Calculations on Mn3Ge (space group I4/mmm) with DFT (r2SCAN) (remark: not the ground state; doubtful: it relaxed to a cell whose proportions differ from the given one's by over 8%; without LO-TO splitting) yield a top zone-centre optical mode of 274 cm-1.